Computed values

Compound	Space group	Theory	Remark	Magnetic moment per formula unit [μB]
Sn7Nb12O44	P-1	r2SCAN	-	0.00
YCo2SiAs	Fmm2	r2SCAN+rVV10	another spin order may be lower	1.41
PtNi2	Immm	PBEsol	-	1.69
kotulskite (PdTe)	-	PBEsol	-	0.00
FeGeSi30	P1	r2SCAN	-	0.00
LaAg2In	Fm-3m	r2SCAN	-	0.00
K2TeBr2Cl4	P21/c	r2SCAN+rVV10	-	0.00
NaYSi2O	R-3m	r2SCAN	-	0.00